{"formula": "Hf2Mn7", "sg": "C2/m", "xc": "r2SCAN", "ΔE_f [eV per atom]": -0.07}
{"formula": "AcIrSbO", "sg": "P4/nmm", "xc": "r2SCAN", "ΔE_f [eV per atom]": -1.90}
{"formula": "HfO₈TaTi₂", "sg": "C2/m", "xc": "r2SCAN", "ΔE_f [eV per atom]": -3.39}
{"formula": "BaF₄Zn", "sg": "Cmc2₁", "xc": "rVV10", "ΔE_f [eV per atom]": -3.26}
{"formula": "MgSi", "sg": "Pnma", "xc": "r2SCAN+SOC", "ΔE_f [eV per atom]": -0.04}
{"formula": "Cu₅Ta", "sg": "P4/mmm", "xc": "r2SCAN", "ΔE_f [eV per atom]": 0.07}
{"formula": "La₂ScTe₄Y", "sg": "P2/m", "xc": "r2SCAN+rVV10", "ΔE_f [eV per atom]": -1.62}
{"formula": "SiY₈", "sg": "C2/m", "xc": "r2SCAN", "ΔE_f [eV per atom]": -0.18}
{"formula": "Ge₃MoRu₄", "sg": "I4/mmm", "xc": "r2SCAN", "ΔE_f [eV per atom]": -0.08}
{"formula": "GeO₂Si₂", "sg": "P222₁", "case": "ISPIN = 1", "xc": "r2SCAN", "ΔE_f [eV per atom]": -1.75}
{"formula": "ZrPtGe", "sg": "P63mc", "xc": "r2SCAN+SOC", "ΔE_f [eV per atom]": -1.03}
{"formula": "red bronze KMo3O9", "sg": "C2/m", "xc": "vdW-DF2", "ΔE_f [eV per atom]": -2.33}
{"formula": "In₆PSb₅", "sg": "Pmm2", "xc": "r2SCAN", "ΔE_f [eV per atom]": -0.24}
{"formula": "LaS₄SiTl", "sg": "P2₁", "xc": "r2SCAN+rVV10", "ΔE_f [eV per atom]": -1.42}
{"formula": "BiGe₂InTe₆", "sg": "R3", "xc": "r2SCAN+rVV10", "ΔE_f [eV per atom]": -0.23}
{"formula": "Mg₂O₅Zn₃", "sg": "Imm2", "xc": "PBEsol", "ΔE_f [eV per atom]": -1.93}
{"formula": "Na₂O₂Pt", "sg": "Immm", "xc": "r2SCAN", "ΔE_f [eV per atom]": -1.25}
{"formula": "BrIIn₂Te₂", "sg": "Cm", "xc": "SCAN+rVV10", "ΔE_f [eV per atom]": -0.63}
{"formula": "CrCu₃LuO₁₂Tc₃", "sg": "R3̄", "xc": "r2SCAN+U", "ΔE_f [eV per atom]": -1.81}
{"formula": "As₂CdSn", "sg": "Ama2", "measured": "As2CdSn (I-42d): formation enthalpy = -60.7 kJ/mol", "xc": "MACE-MPA-0 (machine-learned potential)", "ΔE_f [eV per atom]": -0.11}
{"formula": "C16H10BrNO3", "sg": "P-1", "xc": "r2SCAN+rVV10", "ΔE_f [eV per atom]": -0.15}
{"formula": "GeInY₂", "sg": "Amm2", "xc": "r2SCAN+SOC", "ΔE_f [eV per atom]": -0.82}
{"formula": "LaIr2Sn4", "sg": "Pnma", "xc": "r2SCAN", "ΔE_f [eV per atom]": -0.60}
{"formula": "tongbaite (C₂Cr₃)", "measured": "formation enthalpy = -87.8 kJ/mol (orthorhombic, 298 K)", "xc": "revPBE+D3", "ΔE_f [eV per atom]": -0.17}